Q: What does DFT (r2SCAN) give for Na3Li2PuO6 (space group C2/m)?
A: The μ_0M is 0.086 T.

Task: estimate the r2SCAN+rVV10 result for EuBrCl2 (space group Pm).
Answer: μ_0M 0.67 T and spin polarization ratio at the Fermi level 98 %

Q: What does DFT (r2SCAN) give for Co3Ni13 (space group Amm2)?
A: The μ_0M is 1.04 T and the spin polarization ratio at the Fermi level is -79 %.

Q: What does DFT (r2SCAN) give for Y5Cu2Ga (space group I4/mcm)?
A: The μ_0M is 0.049 T and the spin polarization ratio at the Fermi level is -3 %.

Q: What does DFT (r2SCAN) give for AgNb14O36 (space group Immm)?
A: The μ_0M is 0.016 T and the spin polarization ratio at the Fermi level is -27 %.

Task: estimate the r2SCAN+U result for MgMnTaO6 (space group P42nm).
Answer: μ_0M 0.24 T and spin polarization ratio at the Fermi level 100 %

Q: What does r2SCAN+U give for Ba4Y2Cu5PdO14 (space group Fmmm)?
A: The μ_0M is 0.041 T and the spin polarization ratio at the Fermi level is -30 %.